Calculated properties

* AgCoTe4 [C2/m]: r²SCAN+rVV10 EFG Vzz (Ag) -10.2 ×10²¹ V/m², (Vxx − Vyy)/Vzz at the Ag site 0.01, EFG Vzz (Co) 0.76 ×10²¹ V/m², (Vxx − Vyy)/Vzz at the Co site 0.47, abs(CQ) for Co 7.67 MHz, position of the highest-frequency peak in the cobalt NQR spectrum 1.61 MHz
* BiLiSi2O6 [C2/c, no. 15]: DFT-r2SCAN net spin moment 0.0 μB per atom
* BeCu2SiS4 [I-42m, no. 121], vacancy on the S sublattice (VS): DFT-HSE06 (−1/0) acceptor level above the valence band 1.81 eV, (−1/0) acceptor level below the conduction band 0.90 eV, (−2/−1) double acceptor level above the valence band 2.04 eV, (−2/−1) double acceptor level below the conduction band 0.67 eV
* GeSbTe3 [R-3, no. 148], electrons in the conduction band: HSE06 + SOC Seebeck coefficient α for a doping density of 1e+18/cm³ at room temperature -208 μV K⁻¹, Seebeck coefficient α for a doping density of 1e+19/cm³ at room temperature -77 μV K⁻¹, Seebeck coefficient α for a doping density of 1e+20/cm³ at room temperature -72 μV K⁻¹
* Cd0.75Mg0.25SiAs2 [I-42d, no. 122], random solid solution: DFT-HSE06 theoretical energy gap 1.7 eV
* Os2Sb2TeS [P-1, no. 2], -3.6% uniaxial deformation along [010]: DFT-r2SCAN average volume per atom 20 A^3/atom
* La4Ge2C [Cmce, no. 64]: DFT-r2SCAN mean La Bader volume 25.2 Å³, mean Ge Bader volume 41.9 Å³, mean C Bader volume 18.0 Å³
* GaZn2LaGe [P4/nmm, no. 129], neutral vacancy on the Ga sublattice (VGa), cell size N_atoms = 40: BLYP density of states N(E) averaged over approximately EF ± 0.4 eV 0.290 states/eV per atom
* Ir3Ba2O8 [C2/m, no. 12]: DFT-r2SCAN lattice parameter along the a axis 11.93 Å, lattice parameter b 6.448 Å, cell parameter along the c axis 5.445 Å
* GaCa5Cl5 [C2/m, no. 12]: r²SCAN+rVV10 ΔE(VB1–VB2) 0.10 eV
* CdTe (cadmium(II) telluride), vacancy–Ag defect pair (VCd–AgCd): DFT-HSE06 (remark: Ag_Cd–v_Cd(-3) is lower with its parts further apart; Ag_Cd–v_Cd can rearrange into a lower defect) pairing energy for n-type limit, EF = Ec (positive = bound) -0.64 eV
* MgZnGe2P4 [I-4]: PET-OMat-S (machine-learned potential) stiffness matrix element C44 51.30 GPa, ν (Hill average) 0.259, longitudinal sound speed in the polycrystalline material 5.882 km/s, transverse elastic wave velocity in the polycrystal 3.355 km/s, ΘD (elastic) 399.0 K